DFT results

DFT (r2SCAN) run on BaHfS3 (barium hafnium sulfide) (#62) finished: cell volume (20 atoms) = 489.6 Å³, volume per atom = 24.48 Å³
PET-OMat-S (machine-learned potential) run on PbHfO3 (lead hafnate) (#99) finished: cell volume = 72.53 Å³, number of formula units Z = 1, volume per atom = 14.51 Å³
PBE+U run on Mn2FeAsO7 (#8) finished: cell volume = 280.9 Å³, number of formula units Z = 2
PET-OMat-S (machine-learned potential) run on CaNi2Pd2Al6 (Amm2) finished: cell volume (22 atoms) = 350.9 Å³
DFT (PBEsol) run on BeCd2HgSe4 (#25) finished: cell volume (8 atoms) = 200.6 Å³
EAM (force field) run on Fe7CoPtNi5 (P4mm) finished: cell volume = 161.6 Å³, number of atoms in the cell = 14
r²SCAN0 run on SrCa3O4 (Pm-3m) finished: cell volume = 116.5 Å³, number of formula units Z = 1
r²SCAN+rVV10 run on alpha-lithium iridate (#12) finished: cell volume = 211.9 Å³, number of formula units Z = 4
DFT (r2SCAN) run on SrCa2Zn2Si2 (R-3m) finished: cell volume (hexagonal axes) = 552.7 Å³, number of formula units Z = 3
PBEsol+D3(BJ) run on La (Im-3m) finished: cell volume (2 atoms) = 63.41 Å³, volume per atom = 31.71 Å³
DFT (PBEsol) run on Y2InGa (#123) finished: cell volume (4 atoms) = 94.65 Å³
DFT (PBEsol) run on Hf6NiGa2 (#189) finished: cell volume = 167.4 Å³, number of atoms in the cell = 9
hybrid DFT (HSE06) run on MgHgS2 (#33) finished: cell volume = 387.9 Å³, number of atoms in the cell = 16, volume per atom = 24.24 Å³
DFT (PBEsol) run on B-type yttrium oxide finished: cell volume = 404.3 Å³, number of atoms in the cell = 30
r²SCAN+rVV10 run on MoSnSe4 (Pmmn) finished: cell volume (Z = 2) = 284.6 Å³
DFT (r2SCAN) run on Sr3Sn2Se2S3 (#166) finished: cell volume (hexagonal axes, Z = 3) = 834.3 Å³